Simulation summary

We ran DFT-LDA on indium gallium zinc oxide (InGaZnO4) (R3m) and found that its cell volume (hexagonal axes) is 237.2 Å³, its number of formula units Z is 3 and its volume per atom is 11.29 Å³.
We ran r²SCAN+SOC on CGe3Si2 (Cm) and found that its unit cell volume is 209.1 Å³ and its number of atoms in the cell is 12.
When CuHfO5V (P-1) is calculated with r2SCAN meta-GGA, the cell volume is 353.9 Å³ and the number of formula units Z is 4.
When CaMg3O4 (Cmmm) is calculated with rigid-ion Morse (force field), the unit cell volume is 170.3 Å³ and the number of atoms in the cell is 16.
We ran MACE-MPA-0 (machine-learned potential) on double perovskite La2MgO6Zr and found that its cell volume V (Z = 2) is 272.6 Å³ and its volume per atom is 13.63 Å³.
We ran HSE06 hybrid DFT on BaGeHIn (P3m1) and found that its volume of the conventional unit cell (Z = 1) is 95.57 Å³ and its volume per atom is 23.89 Å³.
We ran r2SCAN meta-GGA on BaMn3S4 (Cmc21) and found that its cell volume is 3742 Å³ and its number of formula units Z is 20.
When Sc2CuAl3 (P3m1) is calculated with DFT-LDA, the volume of the unit cell (Z = 1) is 100.6 Å³.